{"compound": "InCsS2", "space_group": "I-42d", "method": "r2SCAN", "unit cell volume (16 atoms) [Å³]": 520.3, "volume per atom [Å³]": 32.52}